Calculated properties

Sr2NiTeO6 (I4/m), neutral Sr vacancy, 30-atom cell
functional: PBEsol
remark: not the ground state; doubtful: the moment doesn't fit the electron count, so bands are partly filled on this k-mesh
M_tot per cell: 2.375 μB
largest atomic spin magnetic moment: 1.310 μB

strontium tetrafluoroberyllate (P2_1/c), gallium dopant on a beryllium site, 1 of 8 replaced
functional: r2SCAN+D3(BJ)
M_tot per cell: 1 μB
largest atomic spin magnetic moment: 0.164 μB

BaMnS2O8 (P321), neutral oxygen interstitial, 36-atom simulation cell
functional: r2SCAN
M_tot per cell: 15 μB
largest atomic spin magnetic moment: 4.388 μB

La3NbO7 (Pnma), strontium dopant on a lanthanum site (6-fold site), 1 of 12 replaced
functional: HSE06
remark: doubtful
M_tot per cell: 1 μB

ScIn5CN5 (P1), far pair
functional: LDA
remark: doubtful: the moment doesn't fit the electron count, so bands are partly filled on this k-mesh
M_tot per cell: 1.45 μB
largest atomic spin magnetic moment: 0.367 μB

Mg5Zn3O8 (F222), neutral fluorine at an interstitial site, 32-atom simulation cell
functional: LAK
M_tot per cell: 1 μB
largest atomic spin magnetic moment: 0.655 μB

Cd7Se3Te4 (R3m), bismuth dopant on a tellurium site (site 2 of 4), 1 of 12 replaced
functional: r2SCAN
remark: doubtful: the moment doesn't fit the electron count, so bands are partly filled on this k-mesh
M_tot per cell: 0.556 μB
largest atomic spin magnetic moment: 0.148 μB

ditantalum pentoxide (Pmmn), zirconium dopant on a tantalum site, dopant: Zr, 12.5%
functional: r2SCAN
remark: doubtful: the moment doesn't fit the electron count, so bands are partly filled on this k-mesh
M_tot per cell: 0.752 μB
largest atomic spin magnetic moment: 0.173 μB

BiSF (Pnma), neutral F interstitial, 24-atom cell
functional: rVV10
M_tot per cell: 1 μB
largest atomic spin magnetic moment: 0.425 μB